Calculated properties

According to DFT-r2SCAN, Sr<sub>2</sub>CrPbO<sub>6</sub> [#225] has a unit cell volume (40 atoms) of 522.5 Å³.
According to DFT-PBE, Mn<sub>8</sub>Pd<sub>4</sub>B [#227] has a unit cell volume of 1636 Å³, a number of formula units Z of 8 and a volume per atom of 15.73 Å³.